First-principles data

Heusler HoCu2In was studied in MACE-MPA-0 (machine-learned potential), where its unit cell volume equals 295.5 Å³ and its number of formula units Z equals 4. Mg4Rh7P6 [Im-3m] was studied in r²SCAN, where its cell volume V equals 483.5 Å³ and its number of formula units Z equals 2. Within rev-vdW-DF2, TaI2Br3 [Pmmn] is found to have a volume of the conventional unit cell of 483.1 Å³, a number of formula units Z of 2 and a volume per atom of 40.26 Å³. marcasite-type FeP2 [Pnnm] was studied in PET-OMat-S (machine-learned potential), where its conventional cell volume equals 76.08 Å³ and its number of formula units Z equals 2.